Computed values

Compound, Space group, Functional, States at the Fermi level [per eV per atom]
V3Ru7, Immm, r2SCAN meta-GGA, 0.85
Ni7ZnP2, I4/mmm, r2SCAN meta-GGA, 0.50
Mg4HfIn5, P4/mmm, r2SCAN meta-GGA, 0.43
La4Sb3O4, Amm2, r2SCAN meta-GGA, 0.13
MgAg5Ga2, I4/mmm, r2SCAN meta-GGA, 0.30
PuMgBe2H8, P-3, r2SCAN meta-GGA, 0.050
Pd3IrTe8, C2/m, r²SCAN+rVV10, 0.31
CaPd2AsP, I4/mmm, r2SCAN meta-GGA, 0.39
LaMnFeGe2, I-4m2, r2SCAN meta-GGA, 0.20
VRh3Pt12, P4/mmm, r2SCAN meta-GGA, 1.36
Fe5IrPt2, I4/mmm, r2SCAN meta-GGA, 0.76
Ir5In3, Cmmm, r2SCAN meta-GGA, 0.66
YNiRhGa2, P4/nmm, r2SCAN meta-GGA, 0.49
Y2RhIrGa2, Pmc21, r2SCAN meta-GGA, 0.66
Y2Cu12Al5, R-3m, r2SCAN meta-GGA, 0.44
ScPdAu4, C2/m, r2SCAN meta-GGA, 0.42